Simulation summary

Compound	Space group	Case	Method	Remark	Result
orthorhombic cesium thiocyanate	Pnma, orthorhombic	-	HSE	-	calculated band gap 5.45 eV
triclinic Ag4Al4O3S5	P1, triclinic	-	MACE-MPA-0 (machine-learned potential)	-	bulk modulus 49 GPa
LiSc4O5	I4/m	-	r2SCAN+rVV10	-	formation energy -3.24 eV per atom
orthorhombic BCoMo	Pnma, orthorhombic	electrons	r2SCAN + SOC	The undoped crystal's own electrons and holes change the coefficient by 10 μV/K or more up to 10²¹ per cm³ at 300 K, up to 10²¹ at 600 K and up to 10²¹ at 900 K, and the second set's often at heavier doping and lower temperature too. Those values, of which some even have their sign reversed, hang on the overlap, and on giving electrons and holes the same relaxation time. r2SCAN can close a real gap. HSE06 gives these bands no gap	highest power factor over relaxation time (300 K) 0.41 ×10¹⁰ W/(m K² s); highest power factor over relaxation time (600 K) 0.49 ×10¹⁰ W/(m K² s); highest power factor over relaxation time (900 K) 0.51 ×10¹⁰ W/(m K² s)